## InAl4As3Sb2 [C2], (100) surface, 9.4 Å film
r²SCAN results
E_surf: 1.20 J/m^2

## (110) Ca3SbN surface [Pm-3m]
r²SCAN results
remark: may be polar
E_surf: 1.69 J/m^2

## (10-14) calcite-type ScBO3 surface
r²SCAN results
E_surf: 0.96 J/m^2

## (010) Al2O3 surface [C2/c], film thickness 5.7 Å
HSE06 results
E_surf: 1.71 J/m^2
experiment: Al2O3 (phase not stated): mean surface energy = 0.905 J/m² (polycrystal)

## (112) La2MnO4 surface [P42/ncm]
r2SCAN+U results
E_surf: 0.78 J/m^2

## (100) LiLaPt2O4 surface [P42/mmc]
r²SCAN results
remark: may be polar
E_surf: 2.22 J/m^2

## (121) LaLuO3 surface [Pnma]
r²SCAN results
E_surf: 1.20 J/m^2

## (001) AlMo(PO4)3 surface [P21/c]
r²SCAN results
E_surf: 0.44 J/m^2